DFT results

## Fe2P2O7 in C2/m
PBEsol results
unit cell volume: 239.6 Å³
number of formula units Z: 2
volume per atom: 10.89 Å³

## yttrium aluminum carbide (YAl₃C₃) in P6₃/mmc
r²SCAN results
unit cell volume: 175.0 Å³
number of atoms in the cell: 14

## cobalt nickel palladium silicide (CoNiPd₆Si₄) in P6̄2m
r²SCAN results
unit cell volume (Z = 3): 484.9 Å³

## silver antimonide (AgSb₂) in C2/c
r²SCAN results
unit cell volume (Z = 4): 334.4 Å³

## Ni₃Al intermetallic in Cmmm
PBEsol results
unit cell volume (Z = 2): 87.63 Å³

## GeS₂ in I4₁
HSE06 results
unit cell volume (Z = 16): 2913 Å³

## Co2FeGa in P4/mmm
r²SCAN results
unit cell volume: 45.89 Å³
number of formula units Z: 1

## HfVW₂ intermetallic in Cmmm
HSEsol results
unit cell volume: 127.6 Å³
number of formula units Z: 2

## Pd₁₄GaSn intermetallic in P4/mmm
r²SCAN results
unit cell volume: 241.9 Å³
number of atoms in the cell: 16
volume per atom: 15.12 Å³

## SrRuTeO₆ in P312
HSE06 results
unit cell volume: 127.0 Å³
number of formula units Z: 1

## Ba₂SeS in R3̄m
r²SCAN results
unit cell volume (hexagonal axes): 418.6 Å³
number of atoms in the cell: 12

## fluorite-type SrF₂
PBEsol results
unit cell volume: 191.6 Å³
number of atoms in the cell: 12
volume per atom: 15.96 Å³

## epsilon-Fe
r²SCAN results
unit cell volume (2 atoms): 19.72 Å³
volume per atom: 9.860 Å³

## NbMnFe₄ intermetallic in P6̄m2
PBEsol results
unit cell volume (12 atoms): 145.0 Å³

## lead mercury selenide (PbHg₄Se₅) in I4̄m2
AM05 results
unit cell volume (20 atoms): 613.7 Å³
volume per atom: 30.68 Å³

## CuNiAl₁₂ intermetallic in R3̄
PBEsol results
unit cell volume (hexagonal axes): 635.0 Å³
number of formula units Z: 3

## scandium gallium oxide (ScGaO₂) in P3̄
r²SCAN results
unit cell volume (Z = 18): 928.8 Å³

## cadmium nickel sulfide (CdNiS₂) in P3m1
SevenNet-0 (machine-learned potential) results
unit cell volume: 81.11 Å³
number of formula units Z: 1
volume per atom: 20.28 Å³

## magnesium nickel telluride (MgNi₂Te₃) in P6₃22
r²SCAN results
unit cell volume: 250.8 Å³
number of atoms in the cell: 12
volume per atom: 20.90 Å³

## Gd2ReC2 in Pnma
r²SCAN results
unit cell volume (Z = 4): 341.0 Å³

## Mo4Co2NiRu in Pmm2
PBEsol results
unit cell volume: 208.9 Å³
number of atoms in the cell: 16

## tantalum niobium carbide (TaNb₂C₃) in P3̄m1
PBE results
unit cell volume (6 atoms): 67.52 Å³

## Na3Cu3P2Se4S4 in P1
r²SCAN results
unit cell volume: 351.5 Å³
number of atoms in the cell: 16

## Rb₂TiSe₂S in P1̄
r2SCAN+rVV10 results
unit cell volume: 398.5 Å³
number of formula units Z: 2